DFT results

Within MACE-MPA-0 (machine-learned potential), BaSrCaB2O6 in Cm, No. 8 is found to have a volume of the unit cell (22 atoms) of 304.0 Å³ and a volume per atom of 13.82 Å³.

YNi2P2 in I4/mmm, No. 139 was studied in PET-OMat-S (machine-learned potential), where its cell volume (10 atoms) equals 140.6 Å³.

Au2Si in Fm-3m, No. 225 was studied in AM05, where its unit cell volume (Z = 4) equals 209.3 Å³ and its volume per atom equals 17.44 Å³.

CuCNS in P63mc was studied in PBE, where its unit cell volume (Z = 2) equals 141.8 Å³ and its volume per atom equals 17.73 Å³.

TiPtSi2 in Pmma, No. 51 was studied in PET-OMat-S (machine-learned potential) (remark: doubtful: it relaxed to a cell whose proportions differ from the given one's by over 8%), where its conventional cell volume (Z = 2) equals 114.5 Å³.

Within PBEsol, Hf6ZrTi2 in P6/mmm, No. 191 is found to have a unit cell volume of 184.9 Å³ and a number of formula units Z of 1.

Within r2SCAN+U, Ti2WO6 in C2/m, No. 12 is found to have a volume of the conventional unit cell (18 atoms) of 192.2 Å³ and a volume per atom of 10.68 Å³.

Within PET-MAD-S 1.6 (machine-learned potential), NbW2Mo in Fm-3m, No. 225 is found to have a unit cell volume (16 atoms) of 261.8 Å³.

Within SevenNet-l3i5 (machine-learned potential), GaAl7N8 in P3m1, No. 156 is found to have a cell volume (16 atoms) of 172.2 Å³ and a volume per atom of 10.76 Å³.

In3Ga4AlAs8 in Pm, No. 6 was studied in r2SCAN, where its volume of the conventional unit cell (16 atoms) equals 397.8 Å³.

Within MACE-MPA-0+D3(BJ) (machine-learned potential), In2Si4O11 in P-1, No. 2 is found to have a unit cell volume of 254.1 Å³ and a number of atoms in the cell of 17.

Bi7O6S2F5 in Cm, No. 8 was studied in r2SCAN+rVV10, where its conventional cell volume (Z = 2) equals 652.0 Å³.

Within PBEsol, double perovskite Ba2FeMoO6 in Fm-3m is found to have a volume of the conventional unit cell (Z = 4) of 515.0 Å³.

Within r2SCAN, Ni3InC in Cmcm is found to have a unit cell volume (20 atoms) of 241.4 Å³ and a volume per atom of 12.07 Å³.

Within HSE06, ZnHgSnGeP4 in I-4, No. 82 is found to have a cell volume V of 360.8 Å³, a number of atoms in the cell of 16 and a volume per atom of 22.55 Å³.

zinc-blende ZnS in F-43m, No. 216 was studied in r2SCANh, where its cell volume V (8 atoms) equals 156.6 Å³.

Within PET-OMAD-S (machine-learned potential), Pb2Sn2S3Se in R-3m is found to have a conventional cell volume (hexagonal axes) of 608.5 Å³ and a number of formula units Z of 3.

inverse trirutile Cr2WO6 in P42/mnm was studied in HSE06 (remark: not the ground state), where its unit cell volume equals 185.6 Å³, its number of formula units Z equals 2 and its volume per atom equals 10.31 Å³.

Within PBEsol, Mo3Fe3Sn2 in Amm2, No. 38 is found to have a conventional cell volume of 242.7 Å³ and a number of atoms in the cell of 16.

Within LDA, Ta3Pt in Pm-3n is found to have a unit cell volume of 132.3 Å³ and a number of formula units Z of 2.

NiPdGe2 in Pmn2_1, No. 31 was studied in MACE-MPA-0 (machine-learned potential), where its unit cell volume equals 121.2 Å³ and its number of atoms in the cell equals 8.

Within PET-OMat-S (machine-learned potential), BeMg3Hg3S7 in R3m is found to have a cell volume V (hexagonal axes, Z = 3) of 984.7 Å³ and a volume per atom of 23.45 Å³.

Within PBE, Sr2Ag2AsPb in P-6m2, No. 187 is found to have a unit cell volume (6 atoms) of 172.0 Å³.

Ba2YCu2InO7 in P4/mmm, No. 123 was studied in r2SCAN+U, where its cell volume V equals 184.5 Å³ and its number of atoms in the cell equals 13.